crystal & symmetry & theory & elongation of the equilibrium morphology & flatness of the equilibrium crystal shape & mean surface energy of the equilibrium morphology [J m⁻²] & energy of formation for a particle 5 nanometres in size [eV per atom] & sphericity of the Wulff shape \\
\hline
TiNb4Mo3 & Pmmm & r2SCAN meta-GGA & 1.01 & 1 & 2.60 & 0.256 & 0.96 \\